Within r2SCAN with hybrid band edges, the amorphous Zn$_{0.7}$Zr$_{0.3}$O$_{0.79}$N$_{0.34}$/GaN heterojunction (remark: a learned potential made the glass; this method failed a lab check: barrier for electrons) is found to have an electron barrier of -0.033 eV.

UO$_{2}$(H$_{3}$PO$_{2}$)(H$_{2}$PO$_{2}$)$_{2}$ (space group P2$_{1}$2$_{1}$2$_{1}$) was studied in r2SCAN with spin–orbit coupling, where its valence spin splitting equals 2 meV and its conduction spin splitting equals 3 meV.

Within r²SCAN, Cu$_{6}$GaSi (space group P-6m2) is found to have a unscreened plasma energy of free electrons of 7.39 eV, a least unscreened plasma energy over polarisations of 7.03 eV, a plasmonic quality −ε1/ε2 at 633 nm of 1.4, a sunlight absorbed by an opaque piece of 26 %, a daylight through a 10 nm film of 40 % and a mean interband ε2 from 800 to 2500 nm of 30.

Ba2CrNbO6 (space group Fm-3m) was studied in r2SCAN+U, where its gap slope with pressure equals -22.1 meV/GPa, its calculated gap slope with log volume equals 3.76 eV, its calculated least direct gap slope with log volume equals 3.23 eV, its log moment slope with log volume equals 0.26 and its hydrostatic bulk modulus equals 170 GPa.

Within r2SCAN shifted to the HSE06 gap, Ba$_{3}$Ca$_{2}$Ge$_{2}$N$_{6}$ (space group C2/c) is found to have an onset of direct absorption at 1 per μm of 3.22 eV, a calculated onset above band gap of 0.61 eV, an onset of direct absorption at 10 per μm of 3.62 eV, a direct absorption at 589 nm of 0.00 per μm and an efficiency of an ideal solar cell 0.5 μm thick by direct absorption of 2.7 %.

Within HSEsol, ordered Ta$_{0.25}$Nb$_{0.75}$AsSe (space group C2) is found to have a calculated band gap of 0.0 eV.

CdNbNi$_{2}$ (space group P4/mmm) (using the CdNbPt$_{2}$ cell parameters) was studied in r²SCAN, where its lowest optical phonon at the zone centre (negative if imaginary) equals 60.55 cm⁻¹.

Within r²SCAN, a (010)-oriented MgNiIr$_{4}$Zn$_{2}$ surface (space group Pmn2$_{1}$) (non-spin-polarized) is found to have a surface energy of 1.7 J/m².

PbN3Cl (space group P21/m) (+2.4% uniaxial strain along [001], other dimensions held) was studied in GGA-PBEsol, where its energy relative to the unstrained cell equals 1.632 meV/atom and its uniaxial stress, positive in tension equals 1.236 GPa.

Within r2SCAN+rVV10, Fm-3m AgCl(100) on C2/m As2Te3(100) is found to have a work of separation of 0.36 J/m², a shortest distance across of 2.73 Å and an interface dipole of 0.95 eV.

Within r²SCAN, K$_{2}$CmF$_{6}$ (space group Immm) is found to have a site moments (Cm) of 5.59 μB.

Within r2SCAN+rVV10, a film of SiO$_{2}$(100) (P4$_{1}$2$_{1}$2) on Sc$_{2}$O$_{3}$(110) is found to have a shortest distance across of 1.63 Å.

Ca2ScHfBi4 (space group P2/m) was studied in r2SCAN+rVV10, where its states at the Fermi level equals 0.25 per eV per atom.

HfPd$_{8}$Ga$_{2}$ (space group C2/m) was studied in r²SCAN, where its permittivity at 633 nm (ε1) equals -1.4 and its permittivity at 633 nm (ε2) equals 19.

Within r²SCAN, monazite-type NdAsO$_{4}$ is found to have an electrons per atom (filled shells, O 2p) of 4.9 and a band centre from the valence band top (filled shells, O 2p) of -1.96 eV.

Within SevenNet-0 (machine-learned potential), MgPt5Al4 (space group P4/mmm) (remark: without LO-TO splitting) is found to have a highest zone-center phonon frequency of 343 cm⁻¹.

Within r²SCAN, CeFe2Al10 (space group Cmcm) is found to have a net magnetic moment of 0.0 μB per atom.

Sr$_{4}$Ag$_{2}$O (space group I4/mmm) was studied in r²SCAN, where its mean Bader basin volume (Sr) equals 22.5 Å³, its mean Bader basin volume (Ag) equals 50.6 Å³ and its mean Bader basin volume (O) equals 17.9 Å³.

Within r²SCAN, Ca2Pd6SiB (space group R-3m) is found to have a states at the Fermi level per eV per atom of its element (Ca 3d) of 0.19, a states at the Fermi level per eV per atom of its element (Pd 4d) of 0.17, a states at the Fermi level per eV per atom of its element (Si 3p) of 0.57 and a states at the Fermi level per eV per atom of its element (B 2p) of 0.56.

A Pt substitutional on Ir (Pt$_\text{Ir}$) in UIrSi$_{3}$ (space group I4mm) (1 out of 5) was studied in rVV10, where its density of states within about 0.4 eV of the Fermi level equals 1.004 states/eV per atom, its spin polarisation near the Fermi level equals 61.95 %, its net spin moment of the cell equals 12.21 μB and its largest spin moment on one atom equals 2.179 μB.

Within HSE, a Mg substitutional on Si (Mg$_\text{Si}$) in β-Si$_{3}$N$_{4}$ (remark: further charges may be stable) is found to have an emission width at 300 K (electron capture at charge -1) of 0.69 eV.

Within r²SCAN, ordered GaP$_{0.2}$Sb$_{0.8}$ (space group Cm) is found to have a mean distance from the P site to its 4 nearest neighbours of 2.428 Å.

a (211)-oriented Y$_{4}$Si$_{3}$ surface (space group I-43d) (top layer half a layer of Y, then Y and Si) was studied in r²SCAN, where its mean surface energy equals 1.38 J/m² and its mean tensile surface stress averaged over directions equals 0.6 N/m.

Within r²SCAN, Sc$_{3}$RuGa$_{2}$AlGe$_{2}$ (space group Amm2) is found to have a reflectance (450 nm) of 53 %, a reflectance (550 nm) of 46 %, a reflectance (633 nm) of 49 % and a reflectance (650 nm) of 49 %.